Simulation summary

Al2Co3Nb (P4/mmm, #123) by PBEsol+DMFT => maximum long-time d-shell magnetic moment in the paramagnetic phase 0.149 μB, maximum instantaneous local moment of a d shell 1.724 μB, mass enhancement factor 1.341
Mo2Na2O10U (P2_12_12_1, #19) by r2SCAN => electric field gradient Vzz at U 95.8 ×10²¹ V/m², EFG asymmetry parameter η at the U site 0.11
Al2As2In3P3 (Imm2, #44), +2% biaxial strain in the (001) plane by PET-MAD-S 1.6 (machine-learned potential) => volume 25.0 Å^3/atom
Ru2Sb2TaV (Pm, #6) by r2SCAN shifted to the HSE06 gap => calculated excess of the optical onset over the energy gap 0.58 eV, optical absorption edge at 10 μm⁻¹ (direct transitions only) 2.02 eV, direct absorption coefficient at 589 nm 22 per μm, η_max of an ideal 0.5 μm thick solar cell (direct transitions only) 18.1 %